First-principles data

## LiF [Fm-3m], share: 50
PBE0 with 50% exact exchange results
Eg (PBE0, α = 50%): 15.58 eV
observed: band gap = 13.7 eV (single crystal, direct)